Within r2SCAN+rVV10, Ba3NbBi5 (P63/mcm, #193) is found to have a unit cell volume of 610.9 Å³ and a number of formula units Z of 2.

Within r2SCAN+U, Ni2WO5 (P-1, #2) is found to have a unit cell volume (Z = 4) of 379.8 Å³.